{"compound": "CsVCl6", "space_group": "F-43m", "system": "Ge substituting for V, 1 in 4", "method": "HSE06", "remark": "doubtful: the run may have ended in a false, metastable or unconverged electronic or spin state", "calculated HOMO-LUMO energy gap ΔEHL [eV]": 0.000}